DFT results

PBEsol run on NaLaZnCd3P4 (Pm, No. 6) finished: unit cell volume (Z = 1) = 215.9 Å³
rev-vdW-DF2 run on Pd2CuAgSn8 (I4/mmm) finished: conventional cell volume (24 atoms) = 595.1 Å³
HSE12 run on CuRu4Ni3 (P2/m, No. 10) finished: unit cell volume = 97.20 Å³, number of formula units Z = 1
r²SCAN run on VWFe4 (F-43m, No. 216) finished: conventional cell volume (Z = 4) = 300.5 Å³
r²SCAN+rVV10 run on Th5Ge4As (I4/m, No. 87) finished: volume of the conventional unit cell (Z = 2) = 556.8 Å³, volume per atom = 27.84 Å³
PBEsol run on ordered In0.2Ga0.2Al0.6As0.6Sb0.4 (C222, No. 21) finished: unit cell volume = 1053 Å³, number of atoms in the cell = 40, volume per atom = 26.32 Å³
PBEsol run on Pd3Pb2Sb (P63/mmc) finished: cell volume (12 atoms) = 251.5 Å³
r²SCAN+SOC run on HfV3Si2C2 (P3m1) finished: unit cell volume (Z = 1) = 97.64 Å³
r²SCAN run on MoO(PO4) (P4/n, No. 85) finished: conventional cell volume = 164.5 Å³, number of formula units Z = 2, volume per atom = 11.75 Å³
r²SCAN run on YAg3Si2O7 (P6_3/m, No. 176) finished: conventional cell volume = 1080 Å³, number of formula units Z = 6
OFR2 run on RbC2O2 (C2/m) (remark: doubtful: it relaxed to a cell whose proportions differ from the given one's by over 8%) finished: conventional cell volume (Z = 4) = 316.8 Å³
revPBE run on Th7Rh3 (P6_3mc, No. 186) finished: unit cell volume = 557.4 Å³, number of atoms in the cell = 20
r²SCAN run on BaNi3Se4 (P21/m) finished: cell volume V = 398.6 Å³, number of formula units Z = 2
r²SCAN run on Sc2H2S (P6_3/mmc, No. 194) finished: volume of the conventional unit cell (10 atoms) = 125.5 Å³, volume per atom = 12.55 Å³
r²SCAN+rVV10 run on Hf3Si4Se2 (I4/mmm, No. 139) finished: conventional cell volume (Z = 2) = 322.9 Å³
r²SCAN+rVV10 run on ZnGeBiAs (R3m) finished: cell volume (hexagonal axes, 12 atoms) = 323.9 Å³